First-principles data

Ga3Al5As8 (space group Cm), Cm order with 58% unlike pairs; GFN1-xTB (tight binding); relative energy vs. the Cm ordering with 50% heteroatomic pairs: -2.314 meV atom⁻¹